| compound | space group | theory | result |
|---|---|---|---|
| orthorhombic MnP₄O₁₂ | Pbcn | r2SCAN+U | magnetisation 0.15 T |
| trigonal NpScLaO₆ | P3̄1c | r2SCAN+U | magnetisation 0.086 T |
| monoclinic ZnPd₈Fe₂ | C2/m | r²SCAN | magnetisation 0.63 T; spin polarisation at Fermi level -56 % |
| MgMnVF6 | P42nm | r2SCAN+U | magnetisation 0.21 T |